Simulation summary

A v_Be center in BeSnP2 (space group I-42d) was studied in r2SCAN with HSE06 band edges (remark: further charges may be stable), where its zero phonon line (hole capture at charge -2) equals 0.87 eV, its relaxation energy (hole capture at charge -2) equals 0.11 eV, its emission peak if radiative (hole capture at charge -2) equals 0.77 eV and its emission width at 300 K (hole capture at charge -2) equals 0.17 eV. Within r2SCAN+rVV10, Y6AuTe5 (space group C2/m) is found to have a formation energy of -1.50 eV/atom.